Li<sub>2</sub>FCl in P4/mmm by PET-MAD-S 1.6 (machine-learned potential) => cell volume V 51.51 Å³, number of atoms in the cell 4
WSe<sub>3</sub> in P4/nmm by PET-OMAD-S (machine-learned potential) (remark: doubtful: it relaxed to a cell whose proportions differ from the given one's by over 8%) => volume of the conventional unit cell (Z = 2) 258.8 Å³
Ag<sub>2</sub>SiTe<sub>3</sub> in Imm2 by r²SCAN => cell volume V 366.1 Å³, number of formula units Z 2
In<sub>2</sub>GaAlS<sub>6</sub> in P-6m2 by MACE-MPA-0 (machine-learned potential) => conventional cell volume 212.1 Å³, number of formula units Z 1